Simulation summary

When ThPa<sub>3</sub>As [I4/mmm, No. 139] is calculated with DFT-r2SCAN, the total magnetic moment per atom is 0.00 μB per atom.